Simulation summary

[DFT (PBEsol)] AlB2-type scandium diboride (space group P6/mmm): volume of the unit cell = 29.48 Å³, number of atoms in the cell = 3
[r2SCAN meta-GGA] Tc2RuSi2 (space group I4/mmm): unit cell volume (10 atoms) = 128.4 Å³
[r²SCAN+U] 1:2 ordered perovskite barium cobalt tantalate: unit cell volume = 206.1 Å³, number of formula units Z = 1
[r2SCAN meta-GGA] scandium tungstate (space group P2_13): volume of the conventional unit cell (Z = 4) = 1324 Å³
[r2SCAN meta-GGA] Sr3SiO (space group Pnma): volume of the conventional unit cell = 515.6 Å³, number of formula units Z = 4
[DFT-LDA] Cd2SiO4 (space group C2/m): cell volume = 148.0 Å³, number of formula units Z = 2, volume per atom = 10.57 Å³
[DFT (PBEsol)] Ru-Co-Ni-Al compound RuCoNiAl3 (space group P3m1): unit cell volume (6 atoms) = 72.46 Å³
[rVV10] Hf2TeSe3 (space group Cm): unit cell volume = 328.7 Å³, number of formula units Z = 2
[r²SCANh] Y7GaNb8O32 (space group P1): unit cell volume = 580.8 Å³, number of formula units Z = 1, volume per atom = 12.10 Å³
[HSE06 hybrid DFT] potassium barium oxide (K2BaO2) (space group P-3m1): cell volume V = 108.9 Å³, number of formula units Z = 1
[MS2] PbGe8Si3 (space group P3m1): conventional cell volume (Z = 1) = 279.4 Å³, volume per atom = 23.29 Å³
[BEEF-vdW] Pt-Cu compound Pt2Cu (space group I4/mmm): volume of the unit cell = 88.50 Å³, number of formula units Z = 2